Simulation summary

compound & symmetry & theory & total spin moment [μB per formula unit] \\
\hline
B$_{2}$O$_{3}$ & P2$_{1}$2$_{1}$2$_{1}$ & HSE06+D3 & 0.00 \\
TlAgUSe$_{3}$ & Cmcm & r²SCAN+rVV10 & 0.00 \\